DFT results

orthorhombic Rb2BiF5 in Pnma | r²SCAN | electron occupation of the 4p subshell per rubidium atom: 6.0 | occupied Rb 4p band center relative to the valence band maximum: -8.20 eV | electron occupation of the 6s subshell per bismuth atom: 1.9 | occupied Bi 6s band center relative to the valence band maximum: -7.29 eV | electron occupation of the 6p subshell per bismuth atom: 1.0 | occupied Bi 6p band center relative to the valence band maximum: -3.91 eV